Simulation summary

AuInSb (P3m1, trigonal) / r2SCAN+rVV10 / unscreened plasma energy of free electrons 8.33 eV / least unscreened plasma energy over polarisations 7.87 eV / lowest plasmon 10.56 eV / plasmonic quality −ε1/ε2 at 633 nm 0.99 / sunlight absorbed by an opaque piece 19 % / daylight through a 10 nm film 14 %
YAu₈Al₂ (C2/m, monoclinic) / DFT (r2SCAN) / unscreened plasma energy of free electrons 5.07 eV / least unscreened plasma energy over polarisations 3.87 eV / plasmonic quality −ε1/ε2 at 633 nm 0.53 / sunlight absorbed by an opaque piece 32 % / daylight through a 10 nm film 23 % / width of hyperbolic range 0.00 eV